{"compound": "scheelite WSrO4", "space_group": "I41/a", "method": "ensemble Monte Carlo (on r²SCAN's valleys corrected by HSE06)", "electron drift velocity reduction from E_peak to 2E_peak [%]": 0.00, "electron peak velocity v_peak [10⁷ cm/s]": 0.44, "field required for 90% of maximum electron velocity [kV/cm]": 2500, "electron mobility parallel to the electric field (Monte Carlo) [cm²/(V s)]": 3, "mean electron energy ⟨E⟩ (F = 300 kV/cm) [eV]": 0.046, "mean electron velocity over the first 50 nm of travel (E = 300 kV/cm) [10⁷ cm/s]": 0.09}